In<sub>0.0625</sub>Al<sub>0.0625</sub>Ga<sub>0.875</sub>N/GaN heterojunction (substrate: GaN(0001)) by HSE06 + spin-orbit coupling => electron barrier from the first layer into the second 0.096 eV, calculated first layer's gap 3.071 eV, calculated second layer's gap 3.223 eV
In<sub>0.4375</sub>Ga<sub>0.5625</sub>As<sub>0.5</sub>P<sub>0.5</sub>/In<sub>0.1875</sub>Al<sub>0.3125</sub>Ga<sub>0.5</sub>As heterojunction (substrate: InP(001)) by HSE06 + spin-orbit coupling => electron barrier from the first layer into the second 0.195 eV, hole barrier from the first layer into the second -0.033 eV, calculated first layer's gap 0.983 eV, calculated second layer's gap 1.145 eV
In<sub>0.75</sub>Al<sub>0.25</sub>As<sub>0.4375</sub>P<sub>0.5625</sub>/MgS<sub>0.3125</sub>Se<sub>0.5625</sub>Te<sub>0.125</sub> heterojunction (substrate: InP(110)) by HSE06 + spin-orbit coupling (remark: this method failed a lab check: barrier for electrons) => electron barrier from the first layer into the second 0.536 eV
β-Al0.25In0.25Ga1.5O3/β-Ga2O3 on β-Al0.25Ga1.75O3(001) by a dielectric-dependent hybrid + spin-orbit coupling => electron barrier from the first layer into the second 0.013 eV, calculated first layer's gap 5.082 eV, calculated second layer's gap 5.102 eV
Ca<sub>0.5</sub>Pb<sub>0.5</sub>Zr<sub>0.5</sub>Sn<sub>0.5</sub>O<sub>3</sub>/Pb<sub>0.5</sub>Ba<sub>0.5</sub>TiO<sub>3</sub> heterojunction (substrate: NdScO<sub>3</sub>(001)) by a dielectric-dependent hybrid + spin-orbit coupling (remark: this method failed a lab check: barrier for electrons) => electron barrier from the first layer into the second -1.934 eV
AlP/GaP heterojunction (substrate: GaAs<sub>0.1875</sub>P<sub>0.8125</sub>(001)) by HSE06 + spin-orbit coupling => electron barrier from the first layer into the second 0.521 eV, hole barrier from the first layer into the second -0.637 eV, calculated first layer's gap 2.229 eV, calculated second layer's gap 2.112 eV; vs measured: the interface of AlP with GaP (zincblende): valence band offset = 0.55 eV (GaP's edge is the higher)
Ga<sub>0.9375</sub>Al<sub>0.0625</sub>P/Ga<sub>0.0625</sub>Al<sub>0.9375</sub>P heterojunction (substrate: Al<sub>0.1875</sub>Ga<sub>0.8125</sub>P(001)) by HSE06 + spin-orbit coupling => electron barrier from the first layer into the second -0.526 eV, hole barrier from the first layer into the second 0.516 eV, calculated first layer's gap 2.22 eV, calculated second layer's gap 2.21 eV
Ba0.5Sr0.5HfO3/SrSnO3 on Ba0.5Sr0.5HfO3(001) by a dielectric-dependent hybrid + spin-orbit coupling (remark: this method failed a lab check: barrier for electrons) => electron barrier from the first layer into the second -2.214 eV
CaZrO<sub>3</sub>/Sr<sub>0.5</sub>Pb<sub>0.5</sub>Sn<sub>0.5</sub>Ti<sub>0.5</sub>O<sub>3</sub> heterojunction (substrate: CaZrO<sub>3</sub>(001)) by a dielectric-dependent hybrid + spin-orbit coupling (remark: this method failed a lab check: barrier for electrons) => electron barrier from the first layer into the second -1.211 eV
In<sub>0.625</sub>Al<sub>0.1875</sub>Ga<sub>0.1875</sub>As/GaSb<sub>0.6875</sub>As<sub>0.3125</sub> heterojunction (substrate: InP(001)) by HSE06 + spin-orbit coupling => electron barrier from the first layer into the second 0.452 eV, hole barrier from the first layer into the second -0.657 eV, calculated first layer's gap 0.856 eV, calculated second layer's gap 0.652 eV
Ge<sub>0.53125</sub>Si<sub>0.46875</sub>/Si heterojunction (substrate: Si(001)) by HSE06 + spin-orbit coupling => electron barrier from the first layer into the second -0.186 eV, hole barrier from the first layer into the second 0.550 eV, calculated first layer's gap 0.758 eV, calculated second layer's gap 1.123 eV
SrSnO3/La0.5Y0.5Sc0.75Lu0.25O3 on PrScO3(001) by a dielectric-dependent hybrid + spin-orbit coupling (remark: this method failed a lab check: barrier for electrons) => electron barrier from the first layer into the second 2.720 eV